- HfPd₂ (I4/mmm): r2SCAN, for the best-conducting or the mean polarisation (remark: above a zero of ε1 at 1.76 eV that is too damped to count) lowest plasmon energy ħω_p (highest-conductivity or averaged polarization) 11.04 eV